{"compound": "PtCu4", "space_group": "No. 139", "method": "PBEsol", "unit cell volume (10 atoms) [Å³]": 121.2, "volume per atom [Å³]": 12.12}
{"compound": "Zn4Be3H4Te5", "space_group": "No. 1", "method": "r2SCAN+rVV10", "unit cell volume (Z = 1) [Å³]": 319.4}
{"compound": "Ca2HgZnS4", "space_group": "R3m", "method": "LDA", "unit cell volume (hexagonal axes) [Å³]": 603.2, "number of atoms in the cell": 24, "volume per atom [Å³]": 25.13}
{"compound": "Zr2Ir", "space_group": "Fd-3m", "method": "r2SCAN", "unit cell volume [Å³]": 1953, "number of atoms in the cell": 96, "volume per atom [Å³]": 20.34}
{"compound": "BaSn2Cl6", "space_group": "No. 12", "method": "optB86b-vdW", "unit cell volume [Å³]": 534.8, "number of atoms in the cell": 18}
{"compound": "chalcopyrite zinc tin diarsenide", "method": "r2SCAN", "unit cell volume [Å³]": 404.6, "number of formula units Z": 4, "volume per atom [Å³]": 25.29}
{"compound": "ScIrGa5", "space_group": "No. 123", "method": "HISS", "unit cell volume (Z = 1) [Å³]": 117.9}
{"compound": "niobium tin carbide MAX phase", "space_group": "No. 194", "method": "PET-OMat-S (machine-learned potential)", "unit cell volume (Z = 2) [Å³]": 128.7}